r2SCAN+rVV10 run on Ca4Sb2Te (I-42d) finished: single-axis rms displacement u_rms (Ca, 298 K) = 0.109 Å, single-axis rms displacement u_rms (Sb, 298 K) = 0.095 Å, single-axis rms displacement u_rms (Te, 298 K) = 0.102 Å
r²SCAN run on Ba3Al2Sn2 (Immm) finished: single-axis rms displacement u_rms (Ba, 298 K) = 0.113 Å, single-axis rms displacement u_rms (Al, 298 K) = 0.116 Å, single-axis rms displacement u_rms (Sn, 298 K) = 0.107 Å